Calculated properties

| formula | symmetry | theory | unit cell volume (Z = 4) [Å³] | volume per atom [Å³] |
|---|---|---|---|---|
| rock-salt BaO | Fm-3m | rev-vdW-DF2 | 176.1 | 22.01 |